crystal, symmetry, case, theory, defect formation energy E^f for a mid-gap Fermi level [eV]
YScSe3, #12, "point defect Zr_Y, in the growth that favours it most", r²SCAN+rVV10 with HSE06 band edges, -0.36
AgInGeTe4, I-4, "In on Ag's site, in the growth that favours it most", r²SCAN+rVV10 with HSE06 band edges, 1.20
hexagonal Mg3BN3, -, "point defect Vac_Mg, site 4f at 1/3 2/3 0.12, in the growth that favours it most", r²SCAN with HSE06 band edges, 3.66
TlCd(NO2)3, #146, "point defect Vac_O, site 9b at 0.11 0.38 0.43, in equilibrium with the phases into which the crystal would decompose", r²SCAN with HSE06 band edges, 1.96